Formula, Symmetry, Theory, Result
rock-salt potassium fluoride, -, DFT (PBEsol), unit-cell volume (8 atoms) 148.9 Å³
zinc-blende gallium phosphide, -, DFT-LDA, unit cell volume (8 atoms) 159.0 Å³; volume per atom 19.87 Å³
Cd1 Hg6 Se2 Te5, R3m, Stillinger-Weber (force field), volume of the conventional unit cell (hexagonal axes) 1348 Å³; number of formula units Z 3; volume per atom 32.09 Å³
Li3In, Fm-3m, SCAN, unit-cell volume (16 atoms) 290.0 Å³; volume per atom 18.13 Å³
Cu1 Ni3 O4, Pm-3m, r2SCAN meta-GGA, volume of the unit cell 72.40 Å³; number of formula units Z 1
Au3Si3P5, Cm, r2SCAN+rVV10, unit cell volume 465.5 Å³; number of formula units Z 2; volume per atom 21.16 Å³
Ag2 Co3 Rh1, P1, r2SCAN meta-GGA, unit cell volume (6 atoms) 82.33 Å³; volume per atom 13.72 Å³
C3 Nb1 Ti1 W1, P3m1, HSE06 hybrid DFT, volume of the unit cell 78.74 Å³; number of atoms in the cell 6
As3 Cd2 Hg2 Rb1, Pmmm, r2SCAN+rVV10, conventional cell volume 211.2 Å³; number of atoms in the cell 8
F12 Hg4 Ra1, Im-3m, r2SCAN meta-GGA, cell volume V (34 atoms) 682.7 Å³
Sc6WO12, R-3, r2SCAN meta-GGA, volume of the unit cell (hexagonal axes) 645.8 Å³; number of atoms in the cell 57
Ag1 F3 Ge1, Cmc21, r2SCAN meta-GGA, volume of the unit cell 298.6 Å³; number of atoms in the cell 20